Zr4CoPdP2 (Pm) by r2SCAN -> magnetic moment 0.00 μB/atom
CoNiSe$_8$V$_4$ (P$\bar{1}$, #2) by r2SCAN -> longest distance from Ni to its first shell of neighbours 2.510 Å
HfGe$_2$(010)/La$_2$TiO$_5$(001) interface by r2SCAN+rVV10 (remark: this method failed a lab check: work of separation) -> work of separation 2.36 J/m²
Ba2CuAu6Bi (C2/m) by r2SCAN -> width of hyperbolic range 0.00 eV, mean interband ε2 from 800 to 2500 nm 32
Hf3VMn8 (P3m1) by r2SCAN -> formation energy -0.14 eV/atom
EuCuTeO6 (P-31c) by r2SCAN shifted to the HSE06 gap -> onset of direct absorption at 1 per μm 2.94 eV, theoretical onset above band gap 0.06 eV, onset of direct absorption at 10 per μm 3.00 eV, direct absorption at 589 nm 0.00 per μm, efficiency of an ideal solar cell 0.5 μm thick by direct absorption 5.3 %
BiCsS$_4$Si (P2$_1$/c, #14) by r2SCAN+rVV10 -> bulk modulus 21 GPa
B$_2$PdPt$_6$Sr$_3$ (R$\bar{3}$m, #166) by r2SCAN -> bulk modulus 132 GPa